DFT results

monolayer ZrSSe stacked on monolayer Mo0.25W0.75Se2 / r2SCAN+rVV10 / E_b 15.72 meV Å⁻² / interlayer spacing 3.508 Å / interfacial dipole shift 0.103 eV
PtTe2 on PtSe2 / r2SCAN+rVV10 / E_b 15.3 meV Å⁻² / interlayer spacing 3.52 Å / interfacial dipole shift -0.187 eV
monolayer HgI2 stacked on monolayer WSi2N4 / r2SCAN+rVV10 / E_b 12.29 meV Å⁻² / interlayer spacing 3.494 Å / interfacial dipole shift 0.09 eV
monolayer MoTe2 stacked on monolayer SnSe / r2SCAN+rVV10 / E_b 21.25 meV Å⁻² / interlayer spacing 3.497 Å / interfacial dipole shift -0.008 eV
monolayer Mo0.75W0.25Se2 stacked on monolayer MoTe2 / r2SCAN+rVV10 / E_b 17.20 meV Å⁻² / interlayer spacing 3.72 Å / interfacial dipole shift 0.036 eV
monolayer phosphorene stacked on monolayer antimonene / r2SCAN+rVV10 / E_b 16.82 meV Å⁻² / interlayer spacing 3.504 Å / interfacial dipole shift 0.14 eV
monolayer SnSe2 stacked on monolayer HfS2 / r2SCAN+rVV10 / E_b 13.2 meV Å⁻² / interlayer spacing 3.42 Å / interfacial dipole shift -0.0466 eV
monolayer ScOBr stacked on monolayer MoO3 / r2SCAN+rVV10 / E_b 7.25 meV Å⁻² / interlayer spacing 3.02 Å / interfacial dipole shift -0.00177 eV
monolayer CdBr2 stacked on monolayer ZrSSe / r2SCAN+rVV10 / E_b 11.2 meV Å⁻² / interlayer spacing 3.48 Å / interfacial dipole shift -0.0785 eV
monolayer BiClTe stacked on monolayer SnS2 / r2SCAN+rVV10 / E_b 11.67 meV Å⁻² / interlayer spacing 3.594 Å / interfacial dipole shift -0.045 eV
monolayer MoTeS stacked on monolayer ZrS2 / r2SCAN+rVV10 / E_b 15.50 meV Å⁻² / interlayer spacing 3.327 Å / interfacial dipole shift -0.02 eV
monolayer LaOI stacked on monolayer PtSSe / r2SCAN+rVV10 / E_b 11.6 meV Å⁻² / interlayer spacing 3.69 Å / interfacial dipole shift -0.116 eV